Computed values

Si₂B₂O₇ (space group C2, #5) was studied in r2SCAN meta-GGA, where its unit cell volume equals 480.9 Å³, its number of formula units Z equals 4 and its volume per atom equals 10.93 Å³.
Within r²SCAN+D3(BJ)-ATM, rock-salt NaCl is found to have a cell volume V (Z = 4) of 172.6 Å³.
Within PET-OMat-S (machine-learned potential), NiAu₇ (space group Fm-3m, #225) is found to have a unit cell volume (32 atoms) of 547.0 Å³.
Within r²SCANh, Tl₃InSb₂Te₂Se₄ (space group P-3m1, #164) is found to have a cell volume V of 358.7 Å³, a number of atoms in the cell of 12 and a volume per atom of 29.89 Å³.
Within r²SCAN+rVV10, Sr₂SiGeO₆ (space group P2₁, #4) is found to have a volume of the unit cell of 287.6 Å³ and a number of formula units Z of 2.
Within PET-MAD-S 1.6 (machine-learned potential), Na₆O₂BrCl (space group Fm-3m, #225) is found to have a unit cell volume of 728.5 Å³ and a number of formula units Z of 4.
Within N12, Ga5P3Sb2 (space group R3m) is found to have a unit cell volume (hexagonal axes, 30 atoms) of 692.9 Å³ and a volume per atom of 23.10 Å³.
PbSrZr2O6 (space group P4mm) was studied in DFT (PBE), where its unit cell volume (10 atoms) equals 147.9 Å³.
Mg₇Ga (space group Fm-3m, #225) was studied in DFT-LDA, where its volume of the unit cell equals 667.5 Å³, its number of formula units Z equals 4 and its volume per atom equals 20.86 Å³.
Within EAM (force field), TaPt (space group P4/nmm, #129) (remark: doubtful: it relaxed to a cell whose proportions differ from the given one's by over 8%) is found to have a unit cell volume of 68.68 Å³, a number of formula units Z of 2 and a volume per atom of 17.17 Å³.
Within PET-MAD-S 1.6 (machine-learned potential), cubic CaF₂ is found to have a unit cell volume of 162.0 Å³ and a number of atoms in the cell of 12.
H2Pb2SOI2 (space group Cm) was studied in vdW-DF2, where its cell volume V equals 453.6 Å³ and its number of formula units Z equals 2.
CoSbS (space group P2₁3, #198) was studied in DFT (PBEsol), where its unit cell volume equals 190.5 Å³ and its number of atoms in the cell equals 12.
Within r²SCAN+D3(BJ), RbMgTlF₄ (space group I4mm, #107) is found to have a conventional cell volume (14 atoms) of 224.3 Å³.
HfNbTa₂Ge₂ (space group Cmcm, #63) was studied in PET-MAD-S 1.6 (machine-learned potential), where its unit cell volume (24 atoms) equals 423.3 Å³.
Within r2SCAN meta-GGA, CsPaTeO₆ (space group Imma, #74) is found to have a conventional cell volume of 639.0 Å³ and a number of formula units Z of 4.